Calculated properties

compound, symmetry, theory, result
SbBiO₄, Cmcm, rSCAN, unit cell volume 325.4 Å³; number of atoms in the cell 24; volume per atom 13.56 Å³
Zn₂CdCa₃N₂As₂, Pm, PET-OMat-S (machine-learned potential), unit cell volume (10 atoms) 192.1 Å³
lanthanum technetium nitride LaTcN₂, P4/mmm, r2SCAN+rVV10, unit cell volume (Z = 1) 55.56 Å³; volume per atom 13.89 Å³
SnNa₂Br₃I₃, Fmm2, PET-MAD-S 1.6 (machine-learned potential), unit cell volume 1480 Å³; number of atoms in the cell 36
ordered InTe₀.₂₅Se₀.₂₅S₀.₅, P3m1, PBE+D3(BJ), unit cell volume 463.4 Å³; number of atoms in the cell 16; volume per atom 28.96 Å³
ordered In₀.₂₅Ga₀.₇₅Sb₀.₅As₀.₅, C2, r2SCAN+rVV10, unit cell volume (16 atoms) 427.2 Å³
body-centered cubic Mg, -, r2SCAN meta-GGA, unit cell volume (2 atoms) 45.17 Å³; volume per atom 22.59 Å³
Zr-Pd-Pt compound ZrPd₅Pt₂, Pbam, r2SCAN meta-GGA, unit cell volume (Z = 2) 249.4 Å³
yttrium scandium aluminum nitride Y₂Sc₂AlN₅, Cm, PET-MAD-S 1.6+D3(BJ) (machine-learned potential), unit cell volume (20 atoms) 244.3 Å³
rock-salt TiN, Fm-3m, rSCAN, unit cell volume 75.76 Å³; number of atoms in the cell 8
iron palladium sulfide FePdS₂, P-6m2, MACE-MPA-0 (machine-learned potential), unit cell volume 61.40 Å³; number of formula units Z 1; volume per atom 15.35 Å³
lanthanum lutetium phosphide LaLuP₂, P4/mmm, r2SCAN meta-GGA, unit cell volume 98.84 Å³; number of formula units Z 1
Ba8Nb7O24, P3m1, r2SCAN meta-GGA, unit cell volume (Z = 1) 564.7 Å³; volume per atom 14.48 Å³
Ni2MnGe, Pmmn, r2SCAN meta-GGA, unit cell volume 96.00 Å³; number of atoms in the cell 8; volume per atom 12.00 Å³
TiNbV4, F-43m, r2SCAN meta-GGA, unit cell volume 357.0 Å³; number of atoms in the cell 24; volume per atom 14.87 Å³
thallium lead zirconium sulfide Tl₂PbZr₂S₄, P-3m1, r2SCAN+rVV10, unit cell volume (9 atoms) 228.4 Å³